Simulation summary

Within DFT-r2SCAN, the neutral Vac_{Cu} defect in Pa2CuAu3 (P6/mmm) is found to have a total magnetic moment change ΔM upon vacancy formation of 0.08 μB.
A neutral Al vacancy in AlTi3N2 (P63/mmc) was studied in DFT-r2SCAN, where its total magnetic moment change ΔM upon vacancy formation equals 2.4 μB.
Within DFT-r2SCAN, the neutral Vac_{Cu} defect in Cu2GeTe2S (Imm2) is found to have a total magnetic moment change ΔM upon vacancy formation of 0.00 μB.
Within r2SCANh, the neutral Vac_{O} defect in lutetium stannate (Fd-3m) is found to have a total magnetic moment change ΔM upon vacancy formation of 0.00 μB.
Within DFT-r2SCAN, a neutral O vacancy in Cu3HfTa3O12 (R-3) is found to have a total magnetic moment change ΔM upon vacancy formation of -2 μB.
The neutral Vac_{Cu} defect in Cu2OCl2 (Fddd) was studied in DFT-r2SCAN, where its total magnetic moment change ΔM upon vacancy formation equals 1 μB.
The neutral Vac_{Tb} defect in Tb2Ir2Hg (C2/c) was studied in DFT-r2SCAN (remark: 4f moments left out), where its total magnetic moment change ΔM upon vacancy formation equals 0.00 μB.